According to rVV10, Cl<sub>4</sub>PoTe<sub>3</sub> [Cm, no. 8] has a unit cell volume of 484.2 Å³, a number of atoms in the cell of 16 and a volume per atom of 30.26 Å³.